{"compound": "cubic perovskite lanthanum ferrite", "method": "DFT (PBE)", "unit cell volume (Z = 1) [Å³]": 57.91}
{"compound": "Au4Mn", "space_group": "I4/m, no. 87", "method": "HSE06 hybrid DFT", "cell volume [Å³]": 172.7, "number of atoms in the cell": 10}